Mn(PO4)(OH) (space group P-1) / r²SCAN+U / cell volume per atom: 10.0 Å³/atom
B2SeS2 (space group I4_1md) / r²SCAN / mn* parallel to the (001) plane: 0.59 m₀ / c-axis electron effective mass: 0.46 m₀
NdCdAsO (space group P4/nmm) / r²SCAN+rVV10 / E_form: -1.96 eV/atom
a-Al0.54Hf0.25La0.21O1.62 / r²SCAN+rVV10 (remark: a learned potential made the glass; this method failed its lab check; its conductivities tend to be low) / thermal conductivity at 100 K from Allen-Feldman theory: 0.373 W/mK / thermal conductivity at 150 K from Allen-Feldman theory: 0.547 W/mK / thermal conductivity at 200 K from Allen-Feldman theory: 0.682 W/mK / thermal conductivity at 250 K from Allen-Feldman theory: 0.781 W/mK / thermal conductivity at 400 K from Allen-Feldman theory: 0.948 W/mK / thermal conductivity at 500 K from Allen-Feldman theory: 1.00 W/mK
CuZnSe2 (space group R3m) / r²SCAN / lowest plasma energy Ep over electric-field directions: 0.72 eV / ratio of the second-largest to the largest principal plasma energy: 1 / flat-surface absorptance averaged over the solar spectrum: 57 % / daylight transmittance at a film thickness of 10 nm: 91 % / Q_LSP (−ε′/ε″) at 633 nm: 0.00 / R(633 nm): 10 %
Mn2Pd (space group Cmmm) / r²SCAN, by a search for non-collinear orders / M_tot (noncollinear): 0.00 μB per formula unit
HfVW(013) (space group Imma) / r²SCAN / surface energy σ: 2.71 J/m2
K3PO3S (space group P2_1/m) / r²SCAN shifted to the HSE06 gap / refractive index at 589 nm at 47° to the c axis: 1.66 / n (E ∥ b, λ = 589 nm): 1.66 / 589 nm refractive index along an indicatrix axis inclined at 36° to a: 1.75